Computed values

Ba$_2$CeWO$_6$ [P$\bar{1}$, triclinic] was studied in r2SCAN+U, where its net moment equals 0.00 μB per formula unit.
Within DFT-PBE, CrRhO$_3$ [R3c, rhombohedral] is found to have a magnetic moment of 3.0 μB/formula unit.
Within DFT-r2SCAN, InAlO$_3$ [R$\bar{3}$, rhombohedral] is found to have a magnetic moment per formula unit of 0.00 μB.
Within DFT-r2SCAN, HfNiPd$_2$ [P6$_3$/mmc, hexagonal] is found to have a total magnetic moment per formula unit of 0.00 μB.
GdTlSeTe [R3m, rhombohedral] was studied in optB86b-vdW+U (remark: another spin order may be lower), where its net moment equals 7.0 μB/formula unit.
TiP$_2$O$_6$ [R$\bar{3}$, rhombohedral] was studied in r2SCAN+rVV10, where its total spin moment equals 0.00 μB/formula unit.
GdZnSi [P$\bar{6}$m2, hexagonal] was studied in SCAN+rVV10, where its total magnetic moment equals 7.43 μB/formula unit.
Within DFT-r2SCAN, Bi$_3$RhZrIr$_3$O$_{14}$ [C2/m, monoclinic] (remark: the magnetic order is undecided) is found to have a net magnetic moment per formula unit of 0.39 μB.
tetragonal perovskite PbVO$_3$ was studied in DFT-PBE, where its total magnetic moment equals 0.00 μB per formula unit.
Y$_2$CoNi$_9$ [Imm2, orthorhombic] was studied in DFT-r2SCAN, where its magnetic moment per formula unit equals 5.06 μB.
La$_2$MnCd$_2$P$_4$ [P6$_3$/mmc, hexagonal] was studied in DFT-r2SCAN, where its magnetic moment per formula unit equals 0.00 μB.
Within r2SCAN+rVV10, Mg$_4$TeSe$_3$ [R3m, rhombohedral] is found to have a net moment of 0.00 μB/formula unit.
Within r2SCAN+U, Bi$_2$NiO$_4$ [P4/ncc, tetragonal] is found to have a magnetic moment per formula unit of 0.00 μB.
Within DFT-r2SCAN, Zr6Cr3Ir2Pt [Cmmm] (remark: another spin order may be lower) is found to have a net magnetic moment of 3.01 μB per formula unit.
CrBiMoSb$_3$ [Pm, monoclinic] was studied in DFT-r2SCAN (remark: another spin order may be lower), where its net magnetic moment equals 4.80 μB/formula unit.
KRbCo4Se4 [Cmmm] was studied in HSE12s (remark: another spin order may be lower), where its total magnetic moment per formula unit equals 10.0 μB.
Within r2SCAN+rVV10, ZrTaS4 [P2/m] is found to have a net magnetic moment of 0.00 μB/formula unit.
Within DFT-r2SCAN, KPbNbTcO$_6$ [P4/nmm, tetragonal] is found to have a magnetic moment of 0.00 μB per formula unit.
Cs$_2$UO$_2$Br$_4$ [C2/m, monoclinic] was studied in DFT-r2SCAN, where its magnetic moment per formula unit equals 0.00 μB.
PbCoRuO$_6$ [P312, trigonal] was studied in r2SCAN+U, where its magnetic moment equals 2.95 μB/formula unit.
Within r2SCAN+rVV10, NaLiTeO4 [P2/c] is found to have a net magnetic moment of 0.00 μB/formula unit.
Within r2SCAN+rVV10, Ag2Al2Te3S [C2] is found to have a total magnetic moment of 0.00 μB/formula unit.
ScZrCu$_2$As$_3$ [R3m, rhombohedral] was studied in DFT-r2SCAN, where its net moment equals 0.00 μB per formula unit.
Within DFT-HSE06, Cu2CdTiO4 [P2/c] is found to have a magnetic moment per formula unit of 0.00 μB.
Ag$_4$P$_2$S$_7$ [C2/c, monoclinic] was studied in DFT-HSE06, where its total magnetic moment per formula unit equals 0.00 μB.
Within DFT-PBEsol, FeCo4Pd3 [Pm] (remark: another spin order may be lower) is found to have a net magnetic moment of 10.74 μB per formula unit.
Within DFT-PBE, Nb$_9$C$_8$S$_2$ [R$\bar{3}$m, rhombohedral] is found to have a net moment of 0.00 μB/formula unit.
UPtP$_2$ [P4/nmm, tetragonal] was studied in DFT (LDA), where its net moment equals 0.48 μB per formula unit.
Within revPBE, HfNbV$_2$Se$_8$ [P2/m, monoclinic] (remark: doubtful: the cells may differ in a second way, such as a distortion that only some of them made, so their differences needn't come from the stated change; another spin order may be lower) is found to have a magnetic moment of 2.75 μB per formula unit.
NaPbLaI3Br3 [P3] was studied in DFT-PBE, where its net magnetic moment equals 0.00 μB/formula unit.
VO [Fm$\bar{3}$m, cubic] was studied in DFT-r2SCAN, where its total spin moment equals 0.00 μB/formula unit.
KNbSe$_3$ [Cmc2$_1$, orthorhombic] was studied in DFT-HSE06, where its total spin moment equals 0.00 μB per formula unit.